Simulation summary

Formula, Space group, Case, Functional, Remark, Result, experiment
HgReF6, No. 2, -, hybrid DFT (HSE06), -, largest magnitude of the magnetisation integrated over one Re-centred atomic sphere 0.85 μ_B; largest magnitude of the magnetisation integrated over one Hg-centred atomic sphere 0.35 μ_B, -
MoPt2-type VPt2, No. 71, "(011) surface, Pt-terminated, with V beneath", DFT (r2SCAN), -, on-site magnetic moment μ of the outermost V atoms 1.44 μ_B, -
MnGe2F6, No. 15, -, r2SCAN+U, -, electron effective mass m* 1.40 mₑ, -
ScMgPdIn, No. 216, -, DFT (r2SCAN), -, imaginary part of the dielectric constant due to interband transitions at 0.5 eV 0.69; imaginary part of the dielectric constant due to interband transitions at 0.75 eV 1.2; imaginary part of the dielectric constant due to interband transitions at 1 eV 23; imaginary part of the dielectric constant due to interband transitions at 1.25 eV 23; imaginary part of the dielectric constant due to interband transitions at 1.5 eV 32; imaginary part of the dielectric constant due to interband transitions at 2 eV 20, -
amorphous Si84Ti16 oxide, -, -, DFT (r2SCAN), a learned potential made the glass, static relative permittivity εr 4.524, -
GdZn12, No. 139, -, DFT (r2SCAN), -, cell volume per atom 15.2 Å^3/atom, -
Y4Rh3Si, No. 25, -, DFT (r2SCAN), -, average QTAIM atomic volume of Y 16.1 Å³; average QTAIM atomic volume of Rh 27.6 Å³; average QTAIM atomic volume of Si 25.2 Å³, -
CoRh2Se4, No. 12, -, DFT (r2SCAN), -, bulk/shear modulus ratio 2.02; longitudinal sound velocity 4.35 km s⁻¹; sound velocity vT (shear mode) 2.38 km s⁻¹; mean sound speed 2.65 km s⁻¹; Debye temperature (ΘD) 298 K; κ_min 0.72 W/(m K), -
Na3Cr4F12, No. 148, -, r2SCAN+U shifted to the HSE06 gap, -, refractive index extrapolated to infinite wavelength 1.66; optical dielectric constant 2.75; refractive index n (λ = 589 nm) 1.89; static electronic birefringence 0.003; birefringence at 589 nm 0.009; direct-transition absorption onset at α = 1 × 10⁴ cm⁻¹ 2.63 eV, -
Ba2HfSe4, I4/mmm, -, HSE06+SOC, -, "a-axis Seebeck coefficient αa (undoped, T = 600 K) -767 μV/K; a-axis Seebeck coefficient αa (undoped, T = 900 K) -530 μV/K; intrinsic Seebeck coefficient along the c axis at 600 K 1223 μV/K; intrinsic Seebeck coefficient along the c axis at 900 K 907 μV/K", -
Fm-3m Au(111)/P6_3mc ZnO(11-20), -, -, r2SCAN+rVV10 with HSE06 band edges, this method failed a lab check: a barrier's change between two metals on one substrate, n-type Schottky barrier 0.59 eV; p-type Schottky barrier 1.93 eV, "Au on ZnO: Schottky barrier for electrons = 0.65 eV ((0001) face, n-type)"
a-O0.6667Ti0.3333, -, Na at an interstitial site, hybrid DFT (HSE06), this method failed its lab check; a learned potential made the glass; the carrier often lies away from the defect, "standard deviation of the thermodynamic transition level ε(+1/0) with respect to the VBM, over sites 0.07 eV", -